Calculated properties

MoO₂(OH)₂·H₂O (Pc) was studied in r2SCAN+rVV10, where its effective mass of holes at 2° to the c-axis equals 2.2 m₀, its hole effective mass along b equals 11 m₀ and its hole effective mass at 2° from the normal to the bc plane equals 16 m₀.
Within r2SCAN+rVV10, BaAu₂SnSeS₃ (P1) is found to have an effective mass of holes in a direction inclined at 3° to [110] of 0.34 m₀, an effective mass of holes in a direction inclined at 4° to [101] of 0.56 m₀ and an effective mass of holes in a direction inclined at 5° to [011] of 1.8 m₀.
Within DFT-r2SCAN, RbLiBi₂Mo₄O₁₆ (C2/c) is found to have a m_h* along a of 0.99 m₀, a hole effective mass along b of 2.5 m₀ and a hole effective mass perpendicular to the ab plane of 26 m₀.
K₂LiMnO₄ (C2/m) was studied in r2SCAN+U, where its hole effective mass along b equals 3.6 m₀, its effective mass of holes in a direction inclined at 20° to [101] equals 5.0 m₀ and its effective mass of holes at 21° to the c-axis equals 12 m₀.
C14H12CuN4O4 (C2/c) was studied in r2SCAN+rVV10, where its m_h* along a equals 10 m₀.
LiCuHfSe3 (P21/m) was studied in DFT-r2SCAN, where its hole effective mass along b equals 0.31 m₀, its effective mass of holes in a direction inclined at 19° to [101] equals 2.7 m₀ and its effective mass of holes in a direction inclined at 8° to [101̄] equals 11 m₀.
Within DFT-r2SCAN, RbKSeO₃ (P3̄m1) is found to have a m_h (∥ ab) of 10 m₀ and a hole effective mass along c of 2.6 m₀.
Tl2TcI2Cl4 (C2/m) was studied in r2SCAN+rVV10, where its effective mass of holes at 9° to the c-axis equals 1.1 m₀, its hole effective mass along b equals 3.1 m₀ and its hole effective mass at 9° from the normal to the bc plane equals 5.0 m₀.
Tl2Au2ThTe4 (C2/m) was studied in r2SCAN+rVV10, where its hole effective mass along b equals 0.67 m₀, its effective mass of holes in a direction inclined at 10° to [101̄] equals 1.8 m₀ and its effective mass of holes in a direction inclined at 25° to [101] equals 3.7 m₀.
Within DFT-r2SCAN, BaSrBr₂F₂ (P4mm) is found to have a m_h (∥ ab) of 2.9 m₀ and a hole effective mass along c of 8.7 m₀.
C₂₇H₂₈AsI₂PPd (P1) was studied in r2SCAN+rVV10, where its effective mass of holes at 3° to the c-axis equals 2.3 m₀ and its effective mass of holes in a direction inclined at 22° to [110] equals 17 m₀.
CrO(PO₄) (Cc) was studied in r2SCAN+U, where its effective mass of holes at 13° to the a-axis equals 3.1 m₀, its hole effective mass along b equals 4.6 m₀ and its hole effective mass m_h* at 13° from the (001) normal equals 8.3 m₀.
Rb₂HfBr₂F₄ (I4/mmm) was studied in r2SCAN+rVV10, where its m_h (∥ ab) equals 18 m₀ and its hole effective mass along c equals 0.70 m₀.
MnSn₅Se₆ (C2/m) was studied in r2SCAN+rVV10, where its effective mass of holes at 4° to the c-axis equals 0.18 m₀, its hole effective mass at 4° from the normal to the bc plane equals 0.31 m₀ and its hole effective mass along b equals 0.33 m₀.
Ba₂Be₂HfO₆ (R3̄m) was studied in DFT-r2SCAN, where its m_h (∥ ab) equals 0.97 m₀ and its hole effective mass along c equals 5.4 m₀.
Within r2SCAN+U, Ba₂CoF₆ (P1̄) is found to have an effective mass of holes in a direction inclined at 7° to [11̄0] of 39 m₀ and an effective mass of holes in a direction inclined at 7° to [110] of 50 m₀.
Within DFT-r2SCAN, lithium metaplumbate (C2/c) is found to have an effective mass of holes in a direction inclined at 2° to [101] of 1.0 m₀, a hole effective mass along b of 2.1 m₀ and an effective mass of holes in the [101̄] direction of 3.5 m₀.
Within DFT-r2SCAN, BaCa₂CuF₈ (P1̄) is found to have an effective mass of holes in a direction inclined at 5° to [11̄0] of 44 m₀.
Within DFT-r2SCAN, FrBi(SO4)2 (R-3) is found to have a m_h (∥ ab) of 9.7 m₀ and a hole effective mass along c of 11 m₀.
As measured, CdSe (hexagonal, P63mc) has a hole mass of 0.45 m_e (in the basal plane, 298 K). As measured, CdSe (wurtzite, P63mc) has a hole mass of 1.1 m_e (along c, A valence band). Within r2SCAN+rVV10, CdSe (P63mc) is found to have a m_h (∥ ab) of 1.0 m₀ and a hole effective mass along c of 1.2 m₀.
CsSrBiBr₆ (P312) was studied in r2SCAN+rVV10, where its m_h (∥ ab) equals 10 m₀ and its hole effective mass along c equals 9.4 m₀.
Within DFT-r2SCAN, Ba₃(BO₃)(PO₄) (P6₃mc) is found to have a m_h (∥ ab) of 1.5 m₀.
Na₂AgCaF₆ (P1) was studied in DFT-r2SCAN, where its effective mass of holes at 5° to the ac-plane normal equals 5.3 m₀.
Within r2SCAN+U+rVV10, TlMnInI₄ (P2₁/m) is found to have a hole effective mass m_h* at 4° from the (001) normal of 0.44 m₀, an effective mass of holes at 4° to the a-axis of 0.66 m₀ and a hole effective mass along b of 1.9 m₀.